| Crystal | Space group | Theory | Result |
|---|---|---|---|
| Cs2Tl2ZnF6 | C2/m | r2SCAN | energy above the convex hull 78 meV atom⁻¹; cohesive energy E_c 3.53 eV atom⁻¹; theoretical density 5.52 g/cm3; formation energy E_f calculated with spin–orbit coupling (SOC) -2.383 eV atom⁻¹ |
| Cu6CoO8 | Fm-3m | r²SCAN+U | unscreened Drude plasma energy 1.77 eV; solar absorptivity of the opaque material 76 %; VLT (10 nm film) 69 %; average imaginary part of the interband relative permittivity (800–2500 nm) 6.3 |
| Ni2Te3 | R-3m | r²SCAN+rVV10 | average Bader volume of Ni 12.4 Å³; average Bader volume of Te 27.4 Å³ |
| Ba3Pt4Zn2In2 | P-3m1 | r2SCAN | In NQCC (absolute value) 98.7 MHz; highest pure quadrupole resonance frequency of indium 16.5 MHz |
| BaPtAgBi2 | P4/nmm | r²SCAN+rVV10 | resistivity–mean free path product along the worst axis 52.6 ×10⁻¹⁶ Ω m² |
| Y2Co3Al | R-3m | r2SCAN | Co–Co nearest-neighbor distance 2.58 Å; minimum cobalt–aluminum bond distance d_min 2.64 Å; minimum yttrium–cobalt bond distance d_min 3.01 Å |
| AgMgCrCl6 | P-31c | r²SCAN+U | hole eff. mass (ab plane) 2.8 m_0; c-axis hole mass m_h,c 1.3 m_0 |
| Cu3Au-type ScIr3 | - | PBEsol with spin–orbit coupling | highest phonon energy ħω_max 33 meV |